With r2SCAN meta-GGA, we obtain for Pb₂ScTaO₆ (No. 225) (at the lattice parameters of Pb₂TlTaO₆) a theoretical energy gap of 2.86 eV.
With r2SCAN meta-GGA, we obtain for Mn₂Rh₄PtAlB₂ (No. 127) a theoretical energy gap of 0.00 eV.
With r2SCAN meta-GGA, we obtain for NaAgC2 (P-6m2) a theoretical energy gap of 2.61 eV.
Calculations on CsBiO₂ (No. 15) with HSE06 hybrid DFT yield a theoretical energy gap of 3.39 eV.
Calculations on a sheet of GeSb2Se2Te2 (-1.5% uniaxial strain along a shortest lattice vector) with HSE06@PBE yield a theoretical energy gap of 0.87 eV.
Calculations on tolovkite (IrSbS) (P213) (start: r²SCAN) with GW (G0W0@r2SCAN) yield a theoretical energy gap of 1.93 eV.
Calculations on NaCl-type CsF with HSE06@PBE yield a theoretical energy gap of 7.49 eV. As measured, CsF (Fm-3m) has a band gap of 9.9 eV (rocksalt).
Calculations on KBiTe₂ (No. 166) with rev-vdW-DF2 yield a theoretical energy gap of 1.09 eV.
With HSE06 hybrid DFT, we obtain for Ba₂HgP₂ (No. 72) a theoretical energy gap of 1.10 eV.
Calculations on ScTi2Ga4 (I4/mmm) with GGA-PBE yield a theoretical energy gap of 0.00 eV.
With r2SCAN+U, we obtain for FePO4·H2O (C2/c) a theoretical energy gap of 2.34 eV.
With HSE06 hybrid DFT, we obtain for Ca₃B₂N₄ (No. 12) a theoretical energy gap of 3.28 eV.
With HSE06 hybrid DFT, we obtain for Ir₃SBr₇ (No. 156) a theoretical energy gap of 2.33 eV.
With HSE06 hybrid DFT, we obtain for chalcopyrite MgGeP₂ a theoretical energy gap of 2.11 eV. When MgGeP2 (sphalerite, F-43m) is measured, the band gap is 2.0 eV.
With r2SCAN+U, we obtain for Li₂FeO₄ (No. 31) a theoretical energy gap of 1.78 eV.
Calculations on ZnSe with GW (G0W0@PBEsol) yield a theoretical energy gap of 2.33 eV. When ZnSe (F-43m) is measured, the band gap is 2.67 eV (300 K, direct).